FeNbSe4 in Cm, no. 8, sheet, 1 layer / DFT (LDA) (remark: doubtful: it includes the strain energy of another functional's geometry) / cleavage energy 0.22 J/m²
H2P2ZrO6 in P-3m1, no. 164, sheet, 2 layers / DFT (LDA) / surface ionization energy 6.75 eV
Tl2NiPdF6 in P4/mmm, no. 123, transition: Néel / r2SCAN linear response, Monte Carlo / Néel temperature by linear response 536 K
AsTeCl in P3m1 / r2SCAN+D4 / density 4.89 g/cm³